Crystal	Symmetry	Theory	Result
rocksalt yttrium monosulfide	Fm$\bar{3}$m	PET-OMat-S (machine-learned potential)	unit cell volume 168.8 Å³; number of atoms in the cell 8
Zn$_{5}$MgS$_{4}$Te$_{2}$	P3m1	PBEsol	unit cell volume (Z = 1) 270.7 Å³
Sn$_{3}$HfO$_{8}$	P$\bar{4}$m2	vdW-DF-cx	unit cell volume 139.5 Å³; number of atoms in the cell 12; volume per atom 11.62 Å³
B20 NiSi	P213	r2SCAN	unit cell volume (Z = 4) 89.00 Å³; volume per atom 11.12 Å³
SnMgPb$_{2}$Te$_{4}$	R3m	PBEsol	unit cell volume (hexagonal axes) 743.9 Å³; number of formula units Z 3
RuK$_{2}$Sb$_{2}$	Ibam	r2SCAN	unit cell volume 697.4 Å³; number of atoms in the cell 20
Al$_{6}$NiCo	R3m	EAM (force field)	unit cell volume (hexagonal axes) 367.7 Å³; number of formula units Z 3
tetragonal potassium copper trifluoride	I4/mcm	r²SCAN+D3	unit cell volume (20 atoms) 261.2 Å³; volume per atom 13.06 Å³
Si$_{4}$GeC$_{3}$	P$\bar{4}$3m	PBE	unit cell volume (Z = 1) 103.7 Å³
Mg$_{2}$KPCl$_{2}$	P$\bar{3}$m1	r²SCAN+rVV10	unit cell volume (6 atoms) 154.0 Å³
rhombohedral Cs₂LiScCl₆	R-3m	MACE-MPA-0 (machine-learned potential)	unit cell volume (hexagonal axes, Z = 6) 1746 Å³; volume per atom 29.10 Å³
AuAg$_{3}$Y$_{2}$Mg$_{2}$	I4mm	PBEsol	unit cell volume 325.4 Å³; number of formula units Z 2